Calculated properties

| Crystal | Functional | Remark | Result |
|---|---|---|---|
| 4H-SiC crystal grown in hydrogen (10^0 bar, 1600 °C, anion share 1) with Mg incorporated at 10^16.1 cm⁻³ | VASP (PBEsol) | hydrogen from H2 or its compound with the anion, whichever gives it the lower chemical potential | acceptor level E_A 0.303 eV; solid solubility as log10(atoms/cm³) 15.35; supersaturation expressed as a chemical potential difference 0.280 eV |
| BAs, doped with 10^19.15 cm⁻³ Be, grown at 900 °C with anion share 0.5 | HSE06 (33% exact exchange in cubic BN) with charge corrections | - | acceptor level E_A 0.0488 eV |